Computed values

| Compound | Space group | Case | Functional | Remark | Result |
|---|---|---|---|---|---|
| cubic GaS8V4 | - | - | DFT (r2SCAN) | - | reflectivity at 450 nm 37 %; reflectivity at 550 nm 34 %; reflectivity at 633 nm 35 %; reflectivity at 650 nm 39 % |
| film of BeS(110) on IrP3(110) | - | - | r2SCAN+rVV10 | - | interface separation energy 0.733 J m-2; shortest distance across the interface 2.11 Å; interface dipole potential step ΔV -0.301 eV |
| AgBr6K2Rh | P-3m1 | - | r2SCAN+rVV10 | - | zz component of the Rh electric-field-gradient tensor in its principal axis system 1.71 ×10²¹ V/m²; Rh-site field-gradient asymmetry parameter 0.00; zz component of the Br electric-field-gradient tensor in its principal axis system 34.2 ×10²¹ V/m²; Br-site field-gradient asymmetry parameter 0.29; magnitude of the Br quadrupole coupling constant 255 MHz; maximum bromine nuclear quadrupole resonance (NQR) frequency 129 MHz |
| AlGa8 | P-1 | - | DFT (r2SCAN) | - | ε2^inter(3 eV) 9.3; ε2^inter(5 eV) 1.6 |
| K2NpS6Y2 | C2/m | - | r2SCAN+rVV10 | - | electron mass parallel to the b-axis 2.0 m0; electron effective mass along a 5.6 m0 |
| BCl18Rb4Zr6 | C2/m | - | r2SCAN+rVV10 | - | me* (DOS) 6.8 m0; effective density of states for electrons at room temperature 4.5e+20 per cm³; energy separation to the next conduction band of the same spin 1.14 eV; exchange splitting between the conduction band minima of the two spin channels 1.07 eV; hole mass 10 m0; valence-band density-of-states effective mass 5.4 m0 |
| m-zirconium oxide | - | point defect Ca_{Zr}, substitution level 1/8 | DD-RSH-CAM | - | calculated energy gap between occupied and unoccupied states 3.117 eV; M_tot per cell 2 Bohr magnetons; maximum site-projected spin moment 0.806 Bohr magnetons |
| Br6K2LiSc | I4/m | - | PET-OMat-S (machine-learned potential) | - | E_form -1.84 eV/atom |
| Li4GeO4 (lithium orthogermanate) | Cmcm | point defect V_{Li}, 8g site at (0.15, 0.27, 0.25) | r2SCAN with HSE06 band edges | further charges may be stable | unpaired electron count at charge 0 1; unpaired electron count at charge -1 0.00 |
| SrAg5Bi3 | P3 | - | DFT (r2SCAN) | - | V/N 25.6 Å³/atom |
| CeInPt | P-62m | - | DFT (r2SCAN) | - | local magnetic moment on Ce 0.90 Bohr magnetons |
| Al6GaZn | P4/mmm | - | DFT (r2SCAN) | - | position of the reflectivity dip 740 nm; R_min at the reflectivity dip 76 % |